{"formula": "cubic cadmium peroxide", "xc": "HSE", "unit-cell volume [Å³]": 150.4, "number of formula units Z": 4, "volume per atom [Å³]": 12.53}
{"formula": "Cd2Mg4S2Te3Se", "sg": "Cm", "xc": "r²SCAN", "unit cell volume [Å³]": 699.1, "number of atoms in the cell": 24}
{"formula": "tetragonal SnTiPb2O6", "sg": "P4/mmm", "xc": "AM05", "cell volume (10 atoms) [Å³]": 127.9, "volume per atom [Å³]": 12.79}
{"formula": "monoclinic RuMo5", "sg": "C2/m", "xc": "GGA-PBEsol", "unit-cell volume [Å³]": 182.4, "number of formula units Z": 2}
{"formula": "trigonal TaTi2KS6", "sg": "P-31m", "xc": "r2SCAN+rVV10", "unit cell volume [Å³]": 237.3, "number of formula units Z": 1}
{"formula": "Ta3VPt4Al4", "sg": "P-43m", "xc": "GGA-PBEsol", "unit-cell volume (12 atoms) [Å³]": 212.9, "volume per atom [Å³]": 17.74}
{"formula": "In2GaSiS3", "sg": "P-3m1", "xc": "HSE06+D3", "unit cell volume [Å³]": 325.4, "number of formula units Z": 2}
{"formula": "rhombohedral MgLa2SiO6", "sg": "R-3", "xc": "r²SCAN", "unit cell volume (hexagonal axes, Z = 3) [Å³]": 331.5, "volume per atom [Å³]": 11.05}
{"formula": "tetragonal ZnVTi2", "sg": "P4/mmm", "xc": "MACE-MPA-0 (machine-learned potential)", "unit-cell volume (4 atoms) [Å³]": 61.99}
{"formula": "orthorhombic Ti3O2", "sg": "Amm2", "xc": "r²SCAN", "unit cell volume [Å³]": 117.8, "number of atoms in the cell": 10, "volume per atom [Å³]": 11.78}
{"formula": "NbMoRh6", "sg": "P-6m2", "xc": "r²SCAN", "unit cell volume [Å³]": 114.1, "number of formula units Z": 1}
{"formula": "rhombohedral Sn2Li5", "sg": "R-3m", "xc": "GGA-PBEsol", "cell volume V (hexagonal axes, 21 atoms) [Å³]": 368.8}
{"formula": "4Hc-tantalum diselenide", "sg": "P6_3mc", "xc": "vdW-DF2", "cell volume (12 atoms) [Å³]": 301.0, "volume per atom [Å³]": 25.09}
{"formula": "HfCoAl3", "sg": "Pnma", "xc": "r²SCAN", "conventional cell volume [Å³]": 311.4, "number of atoms in the cell": 20, "volume per atom [Å³]": 15.57}
{"formula": "Cs2RhCl2F4", "sg": "I4/mmm", "xc": "r²SCAN", "conventional cell volume [Å³]": 417.4, "number of atoms in the cell": 18}
{"formula": "trigonal Ba2BO3Br", "sg": "P-3m1", "xc": "r²SCAN", "cell volume [Å³]": 293.4, "number of formula units Z": 2}
{"formula": "LaTaO4", "sg": "P-4m2", "xc": "GGA-PBE", "unit cell volume (6 atoms) [Å³]": 76.46}
{"formula": "3R-tungsten diselenide", "sg": "R3m", "xc": "PET-OMat-S+D3(BJ) (machine-learned potential)", "conventional cell volume (hexagonal axes, Z = 3) [Å³]": 179.8}
{"formula": "TiNbN2", "sg": "P-6m2", "xc": "optB88-vdW", "conventional cell volume [Å³]": 42.01, "number of formula units Z": 1, "volume per atom [Å³]": 10.50}
{"formula": "monoclinic PtCuLa2O6", "sg": "P2_1/c", "xc": "r²SCAN", "volume of the unit cell [Å³]": 252.2, "number of formula units Z": 2}
{"formula": "tetragonal Pt2PdFe", "sg": "P4/mmm", "xc": "MACE-MPA-0 (machine-learned potential)", "conventional cell volume (Z = 1) [Å³]": 59.60, "volume per atom [Å³]": 14.90}
{"formula": "zinc-blende ZnS", "xc": "Stillinger-Weber (force field)", "unit cell volume [Å³]": 158.0, "number of atoms in the cell": 8, "volume per atom [Å³]": 19.75}
{"formula": "monoclinic Sc5RbTe8", "sg": "C2/m", "xc": "r²SCAN", "unit cell volume (Z = 2) [Å³]": 902.4}
{"formula": "orthorhombic RuLa3Te", "sg": "Pnma", "xc": "r2SCAN+rVV10", "volume of the unit cell (Z = 4) [Å³]": 602.6, "volume per atom [Å³]": 30.13}
{"formula": "monoclinic VCdMgO4", "sg": "Cm", "xc": "r²SCAN", "unit cell volume (Z = 2) [Å³]": 171.7}
{"formula": "AlW3", "sg": "P4/mmm", "xc": "HISS", "unit-cell volume (4 atoms) [Å³]": 61.27}
{"formula": "orthorhombic Au3AsSe4", "sg": "Pmn2_1", "xc": "r²SCAN", "volume of the unit cell [Å³]": 403.8, "number of formula units Z": 2, "volume per atom [Å³]": 25.24}
{"formula": "Ga4AlN2P3", "sg": "R3m", "xc": "r²SCAN", "unit-cell volume (hexagonal axes, Z = 3) [Å³]": 496.0, "volume per atom [Å³]": 16.53}
{"formula": "Ba2SrY3Ag3Al3", "sg": "Imm2", "xc": "GGA-PBEsol", "unit cell volume [Å³]": 644.9, "number of formula units Z": 2}
{"formula": "orthorhombic Ge7C", "sg": "Pmn2_1", "xc": "GFN1-xTB (tight binding)", "unit cell volume [Å³]": 341.2, "number of formula units Z": 2}
{"formula": "W2Mo2SeTe7", "sg": "P3m1", "xc": "rev-vdW-DF2", "cell volume V [Å³]": 297.1, "number of formula units Z": 1, "volume per atom [Å³]": 24.76}
{"formula": "hexagonal In2CuNi", "sg": "P-6m2", "xc": "PET-OMat-S (machine-learned potential)", "volume of the unit cell [Å³]": 69.44, "number of formula units Z": 1, "volume per atom [Å³]": 17.36}